Calculated properties

[r²SCAN] orthorhombic La3RhPd2In2Sn (Amm2): CIE L* = 75, redness (a*) = -2, color parameter b* = 2, C* value in CIELAB color space = 3
[r²SCAN] Pd2ZnAl (P4/mmm): CIE L* = 83, redness (a*) = 5, color parameter b* = 29, C* value in CIELAB color space = 30
[r²SCAN] cubic HfRhCuGa (F-43m): CIE L* = 67, redness (a*) = 10, color parameter b* = -10, C* value in CIELAB color space = 14
[r²SCAN] tetragonal Ca2Pt3InGa4 (P-4m2): CIE L* = 83, redness (a*) = 1, color parameter b* = 9, C* value in CIELAB color space = 9